1. Ti₅C₄O₂ [No. 164]: r2SCAN meta-GGA formation energy per atom -1.6 eV/atom
2. NaRhS₂ [No. 160]: PET-OMAD-S (machine-learned potential) K_0 58 GPa
3. Fe₂Ni₈Ir [No. 12]: r²SCAN + spin-orbit coupling magnetocrystalline anisotropy constant 0.93 MJ/m³, magnetocrystalline energy 0.071 meV per magnetic atom, magnetic hardness parameter √(K/(μ₀M_s²)) 0.92, upper bound on (BH)_max 273 kJ/m³, μ₀M_spin 1.17 T
4. β-(Al0.125Ga0.875)2O3/β-(Al0.75In0.25)2O3 heterostructure, strained to β-(Al0.125Ga0.875)2O3 (2̄01): a dielectric-dependent hybrid + spin-orbit coupling (remark: this method failed a lab check: barrier for holes) valence band offset (first layer relative to the second layer) 0.011 eV
5. Heusler UNi₂Sn: r2SCAN meta-GGA DOS at E_F with SOC 1.28 per eV per atom
6. KVO₃ [No. 57]: r²SCAN shifted to the HSE06 gap static refractive index n(0) 1.87, ε_∞ 3.48, refractive index n (λ = 589 nm) 1.91, long-wavelength Δn 0.158, birefringence at 589 nm 0.167, constringence 25; vs measured: refractive index 1.901 (at 589 nm, greatest principal value), size of the birefringence 0.142
7. HgCd2S3 [Cc]: r²SCAN+rVV10 shear modulus G 15.1 GPa, Young's modulus 41.9 GPa, Poisson's coefficient ν 0.39, mass density 5.72 g cm⁻³, hydrostatic bulk modulus 62.6 GPa, universal elastic anisotropy index 1.5
8. TaPd₂ [No. 71]: r2SCAN meta-GGA real part of the dielectric constant at a wavelength of 633 nm 6.7, imaginary relative permittivity (2nk) at 633 nm 18
9. CaRhNiPb₂ [No. 119]: r2SCAN meta-GGA softest optical mode frequency at q = 0 (negative if unstable) 34.54 1/cm
10. Rb₂CrCl₂Br₂ [No. 139]: r²SCAN+SOC DOS within ~0.2 eV of E_F 0.140 states/eV per atom, largest atomic spin magnetic moment 3.802 Bohr magnetons, largest absolute orbital contribution to an atom's magnetic moment 0.015 Bohr magnetons
11. CsNiGaF6 [Imma]: HSE06 hybrid DFT calculated band gap 5.9 eV
12. La₅Sn₃S [No. 193]: r2SCAN meta-GGA shear modulus G 33.4 GPa, Young's modulus 83.9 GPa, Poisson's coefficient ν 0.26, mass density 6.33 g cm⁻³, hydrostatic bulk modulus 56.0 GPa, universal elastic anisotropy index 0.24
13. ilmenite-type ZnSiO3 [R-3], -2.25% uniaxial strain along [1-100], other dimensions held: DFT (PBEsol) softest optical mode frequency at q = 0 (negative if unstable) 148.6 1/cm
14. GaAl₄BP₆ [No. 8], +3% uniaxial deformation along [010]: r2SCAN meta-GGA electron band mass 0.38 m_0
15. YAuF₆ [No. 128]: r²SCAN+rVV10 net magnetization 0.0 μ_B/atom
16. NiZnAsBr [No. 164]: r²SCAN+rVV10 net magnetization 0.0 μ_B/atom